DFT results

harmonic phonons in HSE06 (as a correction to r²SCAN's) run on As₂CdMg₂ (I4₁/acd) finished: E_ZPE from HSE06 phonons = 31.0 meV atom⁻¹, S_vib (298 K, HSE06) = 175.5 J/(mol K), harmonic vibrational specific heat C_v at T = 298 K calculated with HSE06 = 117.0 J/(mol K)